When MgPd14Bi (P4/mmm) is calculated with DFT-r2SCAN, the partial DOS of Pd 4d states at E$_{F}$ per eV and Pd atom is 1.13, the partial DOS of Bi 6s states at E$_{F}$ per eV and Bi atom is 0.11 and the partial DOS of Bi 6p states at E$_{F}$ per eV and Bi atom is 0.33.
We ran DFT-HSE06 on rhombohedral niobium oxide Nb$_{2}$O$_{3}$ (R-3) and found that its calculated lowest direct bandgap is 0.62 eV and its calculated band gap including spin-orbit coupling is 0.49 eV.
We ran DFT-r2SCAN on tetragonal yttrium tantalum germanide YTaGe (P4/nmm) and found that its lowest optical-branch frequency at the BZ center (negative for an imaginary mode) is 112.7 cm⁻¹.
We ran DFT-r2SCAN on MgTiNi14 (P4/mmm) and found that its Ti 3d orbital occupancy per atom is 3.0, its DOS-weighted average of E − E$_{F}$ over occupied Ti 3d states is -2.73 eV, its Ni 3d orbital occupancy per atom is 8.8 and its DOS-weighted average of E − E$_{F}$ over occupied Ni 3d states is -2.23 eV.
When hole transport in orthorhombic barium platinum titanium oxide Ba$_{4}$PtTi$_{2}$O$_{10}$ (Cmce) is calculated with r²SCAN+SOC (remark: The holes are so heavy that they may hop rather than move in bands, which the calculation assumes), the maximum PF/τ at 300 K is 2.0 ×10¹⁰ W/(m K² s), the maximum PF/τ at 600 K is 1.4 ×10¹⁰ W/(m K² s) and the maximum PF/τ at 900 K is 1.2 ×10¹⁰ W/(m K² s).
When wurtzite MgTe (P6$_{3}$mc) is calculated with DFT-r2SCAN, the calculated bandgap energy is 3.16 eV. In experiments on it, the band gap is 3.49 eV (β, wurtzite, direct).
When cubic V$_{3}$Sb(110) covered by fcc Cu(110), coincidence cell 3 is calculated with r²SCAN+rVV10, the W$_{sep}$ is 4.30 J/m², the shortest nearest-neighbour distance across the interface is 2.48 angstrom and the contact potential difference V$_{CPD}$ is 0.678 eV.
We ran HSE06+SOC on In0.5Ga0.5As0.0625Sb0.9375/In0.0625Al0.9375As0.375Sb0.625 on In0.125Al0.875Sb(001) and found that its conduction band offset ΔE$_{c}$ (positive if lower in the first layer) is 0.468 eV, its valence band offset ΔE$_{v}$ (positive if lower in the second layer) is 0.493 eV, its calculated E$_{g}$(first layer) is 0.239 eV and its calculated E$_{g}$(second layer) is 1.20 eV.